Calculated properties

Within r2SCAN+rVV10, quasi-harmonic to first order, at constant pressure, with the electrons' part, if any, cubic AlSb is found to have a heat capacity at constant pressure at 300 K by r2SCAN of 45.4 J/(mol K). In experiments on it, the heat capacity is 46.4 J/(mol K) (298 K). amorphous Zr65Au13Ni12Si10 was studied in r²SCAN (remark: a learned potential made the glass), where its vibrational entropy at 300 K equals 4.46 k_B per atom and its zero-point energy equals 27.9 meV/atom. HfAgIn (Pmmn, No. 59) was studied in r²SCAN, where its energy above hull equals 42 meV/atom, its cohesive energy equals 4.01 eV/atom, its states at Fermi level equals 0.60 per eV per atom, its unenhanced Sommerfeld coefficient equals 4.23 mJ/(mol K²), its density equals 10.87 g/cm³ and its formation energy with spin-orbit coupling equals -0.131 eV/atom. Within PBEsol+DMFT, Ti4CoBi2 (I4/mcm, No. 140) is found to have an electronic heat capacity coefficient γ of 9.639 mJ/(mol K²). Within r²SCAN, SrZrCu4Al2 (P-6m2) is found to have an energy above hull of 79 meV/atom, a cohesive energy of 4.04 eV/atom, a states at Fermi level of 0.37 per eV per atom, an unenhanced Sommerfeld coefficient of 6.88 mJ/(mol K²) and a density of 5.66 g/cm³. Within r2SCAN+U, CeAc2CrO6 (Fm-3m, No. 225) is found to have an energy above hull of 243 meV/atom, a states at Fermi level of 0.17 per eV per atom, an unenhanced Sommerfeld coefficient of 4.1 mJ/(mol K²), a density of 8.32 g/cm³ and a states at Fermi level with spin-orbit coupling of 0.18 per eV per atom. Within r2SCAN+rVV10, MnH2C6O4S (C2/c, No. 15) is found to have a vibrational entropy (50 K) of 18 J/(mol K), a vibrational entropy (100 K) of 56 J/(mol K), a vibrational entropy (200 K) of 127 J/(mol K), a vibrational entropy (298 K) of 189 J/(mol K), a vibrational entropy (600 K) of 343 J/(mol K) and a vibrational entropy (1000 K) of 487 J/(mol K). Cr3NiAs4 (P2/m) was studied in r²SCAN, where its energy above hull equals 35 meV/atom, its cohesive energy equals 3.67 eV/atom, its states at Fermi level equals 0.26 per eV per atom, its unenhanced Sommerfeld coefficient equals 4.88 mJ/(mol K²) and its density equals 6.60 g/cm³.